Q: What does SevenNet-l3i5 (machine-learned potential) give for intermetallic FePtPdNi [I-4m2, tetragonal]?
A: The unit-cell volume (Z = 2) is 107.4 Å³.

Q: What does DFT (r2SCAN) give for intermetallic La3Ni2Sn7 [Cmmm, orthorhombic]?
A: The unit cell volume (24 atoms) is 598.8 Å³.

Q: What does PET-OMat-S (machine-learned potential) give for Ga2Al2BP5 [Cm, monoclinic]?
A: The unit cell volume is 375.3 Å³, the number of formula units Z is 2 and the volume per atom is 18.77 Å³.

Q: What does r²SCAN+rVV10 give for cesium rubidium lithium chloride (CsRb2LiCl4) [P4/mmm, tetragonal]?
A: The unit cell volume is 231.5 Å³ and the number of formula units Z is 1.

Q: What does DFT (PBEsol) give for intermetallic Ba2FeGa [R3m, rhombohedral]?
A: The volume of the conventional unit cell (hexagonal axes) is 412.9 Å³ and the number of formula units Z is 3.

Q: What does DFT (PBEsol) give for In2B2AsP3 [Pm]?
A: The unit cell volume is 144.1 Å³ and the number of formula units Z is 1.

Q: What does SevenNet-l3i5 (machine-learned potential) give for In2CN2O2 [P6_3/mmc, hexagonal]?
A: The unit cell volume is 182.5 Å³ and the number of formula units Z is 2.

Q: What does PET-OMAD-S+D3(BJ) (machine-learned potential) give for Cd3Bi2S2Cl8 [C2/m, monoclinic]?
A: The unit cell volume is 736.8 Å³ and the number of atoms in the cell is 30.